Computed values

| Compound | Symmetry | Theory | Remark | Magnetic moment [μB per formula unit] |
|---|---|---|---|---|
| Al2GaMg | P4/mmm | r2SCAN+rVV10 | - | 0.00 |
| FeMnNaO4 | Pc | r2SCAN+U | the magnetic order is undecided | 2.00 |
| ZnGeAsP | I2_12_12_1 | HSE06 | - | 0.00 |
| Ni21Sc2B6 | Fm-3m | r2SCAN | - | 1.12 |
| NbCuCl6 | P3 | r2SCAN+D4 | - | 0.00 |
| IrNiLa4 | C2/m | r2SCAN | - | 0.73 |
| FeBiO3 | Pbam | PBE+U | - | 0.00 |
| Hg3CsCl6 | I4/mmm | r2SCAN+rVV10 | the magnetic order is undecided | 0.25 |